Computed values

Crystal; Symmetry; Method; Result
trigonal In8P4As3Sb; P3m1; r²SCAN; "cell volume V 446.4 Å³; number of atoms in the cell 16; volume per atom 27.90 Å³"
cubic AlCNi3; Pm-3m; DFT-LDA; unit cell volume (Z = 1) 50.54 Å³
rhombohedral UCaO4; -; GGA-PBE; volume of the conventional unit cell (hexagonal axes, Z = 3) 233.8 Å³
cubic Cd3GeTe4; Pm-3m; HSE; "cell volume 220.7 Å³; number of atoms in the cell 8"
cubic NbRb3S4; I-43m; r2SCAN+rVV10; "unit cell volume (Z = 2) 505.8 Å³; volume per atom 31.61 Å³"
Zn2SnSiN4; Pm; SG4; cell volume (8 atoms) 95.91 Å³
hexagonal SnNbZr2YC3; P63mc; r²SCAN; "unit-cell volume 251.4 Å³; number of formula units Z 2"
hexagonal Zn3YMg3; P63/m; r²SCAN; "cell volume 279.9 Å³; number of formula units Z 2"
orthorhombic Zn2CdSeTe2; C222; r²SCAN; "cell volume V 309.7 Å³; number of atoms in the cell 12"
C6H6N2OS2; P21; r2SCAN+rVV10; "volume of the conventional unit cell 378.1 Å³; number of formula units Z 2"
orthorhombic Sb2Se3; Pnma; r2SCAN+rVV10; "conventional cell volume 556.0 Å³; number of atoms in the cell 20"
AgHgN; P-6m2; revPBE+D3(BJ)+SOC; volume of the unit cell (3 atoms) 56.41 Å³